Computed values

r2SCAN+U+rVV10 gives Fe3(O2)4(PO4)2 (P-1) a convex hull distance ΔE_hull of 191 meV per atom and a volumetric mass density of 2.81 g cm⁻³.
r²SCAN predicts that BaCaZn₃ (Cmcm) has an EFG Vzz (Ba) of 6.42 ×10²¹ V/m², a ηQ(Ba) of 0.59, an absolute value of the nuclear quadrupole coupling constant of barium of 36.7 MHz, a highest nuclear quadrupole resonance frequency of barium of 19.4 MHz, an EFG Vzz (Ca) of 0.56 ×10²¹ V/m² and a ηQ(Ca) of 0.62.
r2SCAN+rVV10 predicts that Ca₂YMgTe₄ (P2/m) has an elastic tensor component C44 of 39.1 GPa, an elastic tensor component C55 of 37.5 GPa, an elastic tensor component C66 of 27.9 GPa, an elastic tensor component C15 of -11.5 GPa, an elastic tensor component C25 of 12.5 GPa and an elastic tensor component C35 of 1.5 GPa.
rSCAN gives MoTa₃ (Immm) (external pressure of 8 GPa) an average volume per atom of 16.8 Å³ per atom.
r²SCAN predicts that Pu₂Pt₄GaSi₃ (P4̄m2) has an EFG Vzz (Ga) of -4.92 ×10²¹ V/m², a ηQ(Ga) of 0.02, an absolute value of the nuclear quadrupole coupling constant of gallium of 20.3 MHz and a highest nuclear quadrupole resonance frequency of gallium of 10.2 MHz.
HSE06 + SOC gives In0.1875Ga0.8125As/In0.6875Ga0.3125As0.5P0.5 on GaAs(001) a conduction band offset (In₀.₆₈₇₅Ga₀.₃₁₂₅As₀.₅P₀.₅ relative to In₀.₁₈₇₅Ga₀.₈₁₂₅As) of -0.0832 eV, a valence band offset (In₀.₁₈₇₅Ga₀.₈₁₂₅As relative to In₀.₆₈₇₅Ga₀.₃₁₂₅As₀.₅P₀.₅) of 0.111 eV, a calculated Eg(In₀.₁₈₇₅Ga₀.₈₁₂₅As) of 1.03 eV and a calculated Eg(In₀.₆₈₇₅Ga₀.₃₁₂₅As₀.₅P₀.₅) of 1.06 eV.
r2SCAN+U shifted to the HSE06 gap gives Mn₆O₅F₇ (P1) a principal refractive index at 589 nm (30° from a) of 1.96, a refractive index (589 nm, 19° from c) of 2.46 and a refractive index at 589 nm for light polarized at 32° to b of 2.70.
HSE predicts that La₃GaTe₆ (Cmc2₁) has a calculated direct band gap of 1.67 eV, a calculated band gap including spin-orbit coupling of 1.33 eV and a calculated direct band gap with SOC of 1.47 eV.
r2SCAN+rVV10 with HSE06 band edges gives Sb incorporated on the Sn sublattice (SbSn) in BeCdSn₂As₄ (I4̄) (2d site at (0, 0.5, 0.75), at the chemical potential limit giving the lowest defect formation energy) a formation energy (EF = Eg/2) of 0.59 eV.
r²SCAN predicts that NdScSi (I4/mmm) has an average Bader charge of Nd of 1.26 e, an average Bader charge of Sc of 1.09 e and an average Bader charge of Si of -2.26 e.
PET-OMAD-S (machine-learned potential) gives Au₃GaAlSb₅ (R3m) a wavenumber of the lowest-lying optical phonon at the Brillouin zone centre (negative if imaginary) of 14.45 cm-1.
r²SCAN gives BaSrZn2O2Te2 (P3m1) a u_rms of Ba along c at 298 K of 0.109 Å, a √⟨u_⊥c²⟩ of Ba at 298 K of 0.099 Å, a u_rms of Sr along c at 298 K of 0.106 Å, a √⟨u_⊥c²⟩ of Sr at 298 K of 0.099 Å, a u_rms of Zn along c at 298 K of 0.103 Å and a √⟨u_⊥c²⟩ of Zn at 298 K of 0.117 Å.